Computed values

DFT (r2SCAN) run on FeCoSi (101) [Pnma, #62] finished: electron work function = 4.62 eV
DFT (r2SCAN) run on LaPt4Ge12 [Im-3], (211) surface, ending in Ge over Ge and LaPt2 finished: electron work function = 4.19 eV
DFT (r2SCAN) run on CdIn5O8 (100) [F-43m, #216] finished: electron work function = 4.00 eV
hybrid DFT (HSE06) run on Ti5WRu6, (001)-oriented film, around 13 Å thick, {110} surface in the parent cubic setting, substitutional Ir on the outermost Ru sites (remark: doubtful: this k-mesh is coarse for a metal) finished: electron work function = 4.63 eV
hybrid DFT (HSE06) run on RhZnSn (110) [F-43m, #216], 10.7-Å-thick slab finished: electron work function = 4.37 eV
DFT (r2SCAN) run on Hf4N5 (001) [I4/m, #87] finished: electron work function = 2.75 eV
DFT (r2SCAN) run on AcRh2Si2 (105) [I4/mmm, #139] finished: electron work function = 3.17 eV
DFT (r2SCAN) run on La4ZnGa3 [I4/mmm], (101) surface, ending in Zn over La finished: electron work function = 3.35 eV
DFT (r2SCAN) run on Li2Ca3N6 (140) [Pmma, #51], terminated by 0.5 Ca (out of CaN), with 0.5 N (out of 2 N), half a layer of N, 0.5 N (out of CaN), half a layer of Li, Ca, half a layer of Li, CaN0.5 (out of CaN), 2 N, 1.5 N (out of 2 N), Ca0.5N (out of CaN) and Li beneath finished: electron work function = 2.50 eV
DFT (r2SCAN) run on ZrCuSi [Pnma], (010) surface finished: electron work function = 4.17 eV
DFT (r2SCAN) run on LaNiZn [P-62m], (11-21) surface, ending in Zn over Ni finished: electron work function = 3.47 eV
DFT (r2SCAN) run on MgCu2In [P63/mmc], (11-20) surface, 10.9 Å film finished: electron work function = 4.51 eV
DFT (r2SCAN) run on CeAuGe (10-12) [P63mc, #186], Au-terminated, with Ge and 2 Ce beneath finished: electron work function = 3.57 eV
DFT (r2SCAN) run on Nb8V (110) [I4/mmm, #139] finished: electron work function = 4.56 eV
DFT (r2SCAN) run on BaZn2Si2 [I4/mmm], (101) surface, ending in half a plane of Ba over Zn finished: electron work function = 2.00 eV
DFT (r2SCAN) run on PdAl [P213], (201) surface finished: electron work function = 4.77 eV
DFT (r2SCAN) run on Pd3S2 (10-11) [R32, #155] finished: electron work function = 4.90 eV
hybrid DFT (HSE06) run on W6Mo [I4/mmm], (100) surface, 6.3 Å film (remark: doubtful: the cells may differ in a second way, such as a distortion that only some of them made, so their differences needn't come from the stated change) finished: electron work function = 3.94 eV
r2SCAN+rVV10 run on Mg3GaN (310) [Pm-3m, #221] finished: electron work function = 3.62 eV
DFT (r2SCAN) run on Sc2GaAs (101) [Cmcm, #63] finished: electron work function = 4.00 eV
DFT (r2SCAN) run on Cu3AsS4 (100) [P-43m, #215], terminated by half a layer of Cu, with 2 S beneath finished: electron work function = 4.93 eV
DFT (r2SCAN) run on Zr2Fe3Ge (10-10) [P63/mmc, #194], terminated by 2 Fe, with Zr2Fe beneath finished: electron work function = 3.96 eV
DFT (r2SCAN) run on LaNi3In6 (001) [Pmmn, #59], In-terminated, with 2 In beneath finished: electron work function = 4.41 eV
DFT (r2SCAN) run on Zr4Cr4Si7 (100) [I4/mmm, #139], Zr2Si6-terminated, with Si beneath finished: electron work function = 4.23 eV